Computed values

Calculations on a (10-1)-oriented Na2Ga2S3 surface (C2/m) with r2SCAN+rVV10 yield a specific surface energy of 0.54 J m⁻². Calculations on a (111)-oriented ZnCr2Te4 surface (Fd-3m) (terminated by a half layer of Cr, with Zn beneath) with r2SCAN+rVV10 yield a specific surface energy of 0.68 J m⁻². Calculations on the (001) surface of MgZrRh (Pnma) (16.3 Å film) with r2SCAN+rVV10 (remark: doubtful: it includes the strain energy of another functional's geometry) yield a specific surface energy of 2.13 J m⁻². With r2SCAN+rVV10, we obtain for a (210)-oriented In7Cl9 surface (Pa-3) a specific surface energy of 0.25 J m⁻². With DFT-r2SCAN, we obtain for a (100)-oriented Zn8TeSe7 surface (P-4m2) a specific surface energy of 0.38 J m⁻². With DFT-r2SCAN, we obtain for the (100) surface of Ca3Zn3Al (Cmcm) (ending in Ca3Zn3Al over Ca3Zn3Al) a specific surface energy of 0.91 J m⁻². Calculations on a (101)-oriented BaHfTe3 surface (Pnma) (terminated by a half layer of Te, with Ba beneath) with r2SCAN+rVV10 yield a specific surface energy of 0.47 J m⁻². With DFT-r2SCAN, we obtain for a (111)-oriented iron digermanide surface (Fm-3m) (Ge-terminated, with Fe beneath) a specific surface energy of 0.68 J m⁻².